We ran DFT-r2SCAN on CeCoOs in Imma and found that its energy above the convex hull is 18 meV atom⁻¹, its cohesive energy is 5.77 eV per atom, its N(E$_F$) is 1.07 per eV per atom, its band value of the electronic specific heat coefficient is 7.53 mJ/(mol K²), its ρ$_{calc}$ is 12.75 g/cm3 and its ΔH$_f$ (incl. SOC) is -0.177 eV per atom. When Zr$_2$Mn$_3$Fe in C2 is calculated with DFT-r2SCAN, the energy above the convex hull is 74 meV atom⁻¹, the cohesive energy is 4.39 eV per atom, the N(E$_F$) is 0.98 per eV per atom, the band value of the electronic specific heat coefficient is 13.80 mJ/(mol K²) and the ρ$_{calc}$ is 7.02 g/cm3. We ran DFT-r2SCAN on ZrNiPdSn in F$\bar{4}$3m and found that its energy above the convex hull is 118 meV atom⁻¹, its cohesive energy is 5.01 eV per atom, its N(E$_F$) is 0.46 per eV per atom, its band value of the electronic specific heat coefficient is 4.32 mJ/(mol K²), its ρ$_{calc}$ is 9.30 g/cm3 and its ΔH$_f$ (incl. SOC) is -0.584 eV per atom. When Li$_3$MnN$_2$ in Cmcm is calculated with DFT-r2SCAN, the energy above the convex hull is 87 meV atom⁻¹, the cohesive energy is 3.48 eV per atom, the N(E$_F$) is 0.23 per eV per atom, the band value of the electronic specific heat coefficient is 3.24 mJ/(mol K²) and the ρ$_{calc}$ is 2.70 g/cm3. When Li3MnN2 (cubic, CaF2-type superstructure) is measured, the density is 3.07 g/cm³ (X-ray diffraction). We ran DFT-r2SCAN on Sc2CoIr in Fm-3m and found that its energy above the convex hull is 0.0 meV atom⁻¹, its cohesive energy is 5.74 eV per atom, its N(E$_F$) is 0.27 per eV per atom, its band value of the electronic specific heat coefficient is 2.52 mJ/(mol K²), its ρ$_{calc}$ is 8.77 g/cm3 and its ΔH$_f$ (incl. SOC) is -0.753 eV per atom. We ran DFT-r2SCAN on MgTiIn in Pmmn and found that its energy above the convex hull is 55 meV atom⁻¹, its cohesive energy is 3.06 eV per atom, its N(E$_F$) is 0.41 per eV per atom, its band value of the electronic specific heat coefficient is 2.91 mJ/(mol K²) and its ρ$_{calc}$ is 5.12 g/cm3. We ran DFT-r2SCAN on Th$_7$Pt$_3$ in P6$_3$mc and found that its energy above the convex hull is 0.0 meV atom⁻¹, its cohesive energy is 6.66 eV per atom, its N(E$_F$) is 1.13 per eV per atom, its band value of the electronic specific heat coefficient is 26.5 mJ/(mol K²), its ρ$_{calc}$ is 12.96 g/cm3 and its ΔH$_f$ (incl. SOC) is -0.806 eV per atom. When Hf$_3$Ni$_2$Cu$_4$ in P$\bar{6}$2m is calculated with DFT-r2SCAN, the energy above the convex hull is 8 meV atom⁻¹, the cohesive energy is 5.19 eV per atom, the N(E$_F$) is 0.50 per eV per atom, the band value of the electronic specific heat coefficient is 10.62 mJ/(mol K²), the ρ$_{calc}$ is 11.48 g/cm3 and the ΔH$_f$ (incl. SOC) is -0.310 eV per atom. We ran DFT-r2SCAN on WNi$_4$Ru in F$\bar{4}$3m and found that its energy above the convex hull is 44 meV atom⁻¹, its cohesive energy is 5.49 eV per atom, its N(E$_F$) is 0.46 per eV per atom, its band value of the electronic specific heat coefficient is 6.60 mJ/(mol K²), its ρ$_{calc}$ is 12.37 g/cm3 and its ΔH$_f$ (incl. SOC) is -0.002 eV per atom. We ran DFT-r2SCAN on TaNi$_4$Pd in F$\bar{4}$3m and found that its energy above the convex hull is 0.0 meV atom⁻¹, its cohesive energy is 5.42 eV per atom, its N(E$_F$) is 0.52 per eV per atom, its band value of the electronic specific heat coefficient is 7.38 mJ/(mol K²), its ρ$_{calc}$ is 11.98 g/cm3 and its ΔH$_f$ (incl. SOC) is -0.305 eV per atom. We ran DFT-r2SCAN on Mg17CuZn11 in Cm and found that its energy above the convex hull is 38 meV atom⁻¹, its cohesive energy is 1.77 eV per atom, its N(E$_F$) is 0.32 per eV per atom, its band value of the electronic specific heat coefficient is 21.8 mJ/(mol K²) and its ρ$_{calc}$ is 3.80 g/cm3. We ran DFT-r2SCAN on YMg$_2$Ga$_3$ in P$\bar{3}$m1 and found that its energy above the convex hull is 121 meV atom⁻¹, its cohesive energy is 3.02 eV per atom, its N(E$_F$) is 0.43 per eV per atom, its band value of the electronic specific heat coefficient is 6.06 mJ/(mol K²) and its ρ$_{calc}$ is 4.79 g/cm3. We ran DFT-r2SCAN on CaAgGe in Imm2 and found that its energy above the convex hull is 8 meV atom⁻¹, its cohesive energy is 3.47 eV per atom, its N(E$_F$) is 0.30 per eV per atom, its band value of the electronic specific heat coefficient is 2.10 mJ/(mol K²) and its ρ$_{calc}$ is 5.72 g/cm3. We ran DFT-r2SCAN on Zr$_5$Ga$_3$S in P6$_3$/mcm and found that its energy above the convex hull is 0.0 meV atom⁻¹, its cohesive energy is 5.37 eV per atom, its N(E$_F$) is 0.59 per eV per atom, its band value of the electronic specific heat coefficient is 12.51 mJ/(mol K²) and its ρ$_{calc}$ is 6.68 g/cm3. When ScMgZn10 in Pmmm is calculated with DFT-r2SCAN, the energy above the convex hull is 49 meV atom⁻¹, the cohesive energy is 1.86 eV per atom, the N(E$_F$) is 0.28 per eV per atom, the band value of the electronic specific heat coefficient is 8.0 mJ/(mol K²) and the ρ$_{calc}$ is 6.36 g/cm3. We ran DFT-r2SCAN on Cu$_2$PdTe$_2$Se in C2/m and found that its energy above the convex hull is 83 meV atom⁻¹, its cohesive energy is 3.32 eV per atom, its N(E$_F$) is 0.28 per eV per atom, its band value of the electronic specific heat coefficient is 4.02 mJ/(mol K²), its ρ$_{calc}$ is 6.82 g/cm3 and its ΔH$_f$ (incl. SOC) is -0.160 eV per atom. When La$_2$IrAuZn$_4$ in Amm2 is calculated with DFT-r2SCAN, the energy above the convex hull is 35 meV atom⁻¹, the cohesive energy is 3.59 eV per atom, the N(E$_F$) is 0.50 per eV per atom, the band value of the electronic specific heat coefficient is 9.36 mJ/(mol K²), the ρ$_{calc}$ is 9.59 g/cm3 and the ΔH$_f$ (incl. SOC) is -0.555 eV per atom. We ran r²SCAN+rVV10 on Au$_3$Bi$_2$Sb$_2$ in C2/m and found that its energy above the convex hull is 46 meV atom⁻¹, its cohesive energy is 3.14 eV per atom, its N(E$_F$) is 0.38 per eV per atom, its band value of the electronic specific heat coefficient is 6.23 mJ/(mol K²), its ρ$_{calc}$ is 11.51 g/cm3 and its ΔH$_f$ (incl. SOC) is 0.030 eV per atom. We ran DFT-r2SCAN on Ca$_2$Pt$_9$Ga$_6$ in P6/mmm and found that its energy above the convex hull is 82 meV atom⁻¹, its cohesive energy is 5.03 eV per atom, its N(E$_F$) is 0.33 per eV per atom, its band value of the electronic specific heat coefficient is 13.4 mJ/(mol K²), its ρ$_{calc}$ is 11.77 g/cm3 and its ΔH$_f$ (incl. SOC) is -0.743 eV per atom. When Nd$_3$Ir in Pnma is calculated with DFT-r2SCAN, the energy above the convex hull is 1 meV atom⁻¹, the N(E$_F$) is 1.00 per eV per atom, the band value of the electronic specific heat coefficient is 9.48 mJ/(mol K²), the ρ$_{calc}$ is 8.68 g/cm3, the total magnetization excluding 4f moments is 0.36 μB per formula unit and the ΔH$_f$ (incl. SOC) is -0.510 eV per atom. When CaLa$_2$YTe$_4$ in P2/m is calculated with r²SCAN+rVV10, the energy above the convex hull is 27 meV atom⁻¹, the cohesive energy is 4.90 eV per atom, the N(E$_F$) is 0.53 per eV per atom, the band value of the electronic specific heat coefficient is 9.92 mJ/(mol K²), the ρ$_{calc}$ is 5.97 g/cm3 and the ΔH$_f$ (incl. SOC) is -1.762 eV per atom. We ran DFT-r2SCAN on Y3Ir2 in I4/mcm and found that its energy above the convex hull is 22 meV atom⁻¹, its cohesive energy is 6.14 eV per atom, its N(E$_F$) is 0.49 per eV per atom, its band value of the electronic specific heat coefficient is 5.75 mJ/(mol K²), its ρ$_{calc}$ is 9.54 g/cm3 and its ΔH$_f$ (incl. SOC) is -0.800 eV per atom. When SrAu3Ge in P4/nmm is calculated with DFT-r2SCAN, the energy above the convex hull is 0.0 meV atom⁻¹, the cohesive energy is 3.74 eV per atom, the N(E$_F$) is 0.43 per eV per atom, the band value of the electronic specific heat coefficient is 5.05 mJ/(mol K²), the ρ$_{calc}$ is 11.27 g/cm3 and the ΔH$_f$ (incl. SOC) is -0.558 eV per atom. We ran DFT-r2SCAN on TaCrSi$_4$ in C2/m and found that its energy above the convex hull is 102 meV atom⁻¹, its cohesive energy is 5.28 eV per atom, its N(E$_F$) is 0.31 per eV per atom, its band value of the electronic specific heat coefficient is 4.44 mJ/(mol K²), its ρ$_{calc}$ is 7.28 g/cm3 and its ΔH$_f$ (incl. SOC) is -0.261 eV per atom. When NbTe$_2$ in P$\bar{6}$m2 is calculated with r²SCAN+rVV10, the energy above the convex hull is 0.0 meV atom⁻¹, the cohesive energy is 4.47 eV per atom, the N(E$_F$) is 0.43 per eV per atom, the band value of the electronic specific heat coefficient is 3.00 mJ/(mol K²), the ρ$_{calc}$ is 7.01 g/cm3 and the ΔH$_f$ (incl. SOC) is -0.539 eV per atom. As measured, NbTe2 (C2/m) has a Sommerfeld coefficient of 3 mJ/(mol K²). As measured, NbTe2 (hexagonal) has a density of 7.6 g/cm³ (298 K). We ran DFT-r2SCAN on TaRh$_6$Zn$_5$ in Cmmm and found that its energy above the convex hull is 0.0 meV atom⁻¹, its cohesive energy is 4.58 eV per atom, its N(E$_F$) is 0.36 per eV per atom, its band value of the electronic specific heat coefficient is 10.1 mJ/(mol K²), its ρ$_{calc}$ is 11.37 g/cm3 and its ΔH$_f$ (incl. SOC) is -0.579 eV per atom. We ran DFT-r2SCAN on MnFe5Rh6 in Cmmm and found that its energy above the convex hull is 0.0 meV atom⁻¹, its cohesive energy is 5.22 eV per atom, its N(E$_F$) is 0.56 per eV per atom, its band value of the electronic specific heat coefficient is 16.0 mJ/(mol K²) and its ρ$_{calc}$ is 9.71 g/cm3. We ran DFT-r2SCAN on LaAg4Au in F-43m and found that its energy above the convex hull is 44 meV atom⁻¹, its cohesive energy is 3.41 eV per atom, its N(E$_F$) is 0.42 per eV per atom, its band value of the electronic specific heat coefficient is 6.00 mJ/(mol K²), its ρ$_{calc}$ is 10.51 g/cm3 and its ΔH$_f$ (incl. SOC) is -0.276 eV per atom. When Mo$_2$Co$_5$Rh in Amm2 is calculated with DFT-r2SCAN, the energy above the convex hull is 105 meV atom⁻¹, the cohesive energy is 4.98 eV per atom, the N(E$_F$) is 0.58 per eV per atom, the band value of the electronic specific heat coefficient is 10.88 mJ/(mol K²) and the ρ$_{calc}$ is 10.16 g/cm3. When RbKZn$_2$BiAs in P3m1 is calculated with r²SCAN+rVV10, the energy above the convex hull is 58 meV atom⁻¹, the cohesive energy is 2.21 eV per atom, the N(E$_F$) is 0.05 per eV per atom, the band value of the electronic specific heat coefficient is 0.66 mJ/(mol K²), the ρ$_{calc}$ is 4.91 g/cm3 and the ΔH$_f$ (incl. SOC) is -0.411 eV per atom. We ran DFT-r2SCAN on AgCu3F6 in C2/m and found that its energy above the convex hull is 73 meV atom⁻¹, its cohesive energy is 3.56 eV per atom, its N(E$_F$) is 0.50 per eV per atom, its band value of the electronic specific heat coefficient is 11.8 mJ/(mol K²) and its ρ$_{calc}$ is 5.49 g/cm3. We ran r²SCAN+rVV10 on Ba$_2$AuZnN in P2$_1$/m and found that its energy above the convex hull is 53 meV atom⁻¹, its cohesive energy is 3.55 eV per atom, its N(E$_F$) is 0.58 per eV per atom, its band value of the electronic specific heat coefficient is 6.85 mJ/(mol K²), its ρ$_{calc}$ is 7.07 g/cm3 and its ΔH$_f$ (incl. SOC) is -0.601 eV per atom.